First-principles data

Fe2CoSn in F-43m, no. 216; AM05; M_tot: 5.26 μB per formula unit
GeTeS4 in P63/mmc, no. 194; r2SCAN+rVV10; M_tot: 0.00 μB per formula unit
FePdS2 in P-6m2, no. 187; HSE (remark: another spin order may be lower); M_tot: 2.98 μB per formula unit
Sc3GeSe2 in C2/m, no. 12; r2SCAN+rVV10; M_tot: 0.00 μB per formula unit
La6Ir3Pt in R3, no. 146; r²SCAN (remark: the magnetic order is undecided); M_tot: 0.4 μB per formula unit
Ni3Ir5Al3Si5 in P1, no. 1; r²SCAN; M_tot: 0.00 μB per formula unit
Mn7ZnO12 in R-3, no. 148; PBE+U (remark: another spin order may be lower); M_tot: 27.0 μB per formula unit
L21 Ni2HfGa; optB86b-vdW; M_tot: 0.00 μB per formula unit